Computed values

[rVV10] CeOHI in R-3m: unit cell volume (hexagonal axes, Z = 6) = 457.6 Å³, volume per atom = 19.07 Å³
[r²SCAN] BaO in Cmcm: unit cell volume = 177.0 Å³, number of atoms in the cell = 8
[PBE] Mg2Zn2Se3Te in Cm: unit cell volume = 428.8 Å³, number of formula units Z = 2, volume per atom = 26.80 Å³
[r²SCAN] Li8TiO6 in P63cm: unit cell volume (30 atoms) = 283.2 Å³
[r²SCAN+rVV10] D0a MoNi3: unit cell volume = 91.52 Å³, number of formula units Z = 2
[PBEsol] SnPb5Se5Te in P3m1: unit cell volume (12 atoms) = 344.3 Å³
[PET-MAD-S 1.6+D3(BJ) (machine-learned potential)] Mg2PbGeP2As2 in C2: unit cell volume = 403.0 Å³, number of formula units Z = 2
[PBEsol] Ni2CoSn in F-43m: unit cell volume = 199.1 Å³, number of formula units Z = 4
[PET-OMAD-S+D3(BJ) (machine-learned potential)] BiInSe2Te in R3m: unit cell volume (hexagonal axes) = 396.4 Å³, number of formula units Z = 3
[PET-OMat-S+D3(BJ) (machine-learned potential)] SrCeN2 in R-3m: unit cell volume (hexagonal axes) = 203.3 Å³, number of atoms in the cell = 12, volume per atom = 16.94 Å³
[MACE-MPA-0 (machine-learned potential)] CdCo2P2 in I4/mmm: unit cell volume = 135.2 Å³, number of formula units Z = 2
[LDA] diamond-cubic Ge: unit cell volume = 178.7 Å³, number of atoms in the cell = 8